Cd2SnSiP4 [I-4]
functional: r2SCAN+SOC
depth of the split-off band below the valence-band maximum: 0.077 eV
spin-orbit-induced spin splitting in the valence band: 0.00 meV
conduction-band spin splitting: 0.00 meV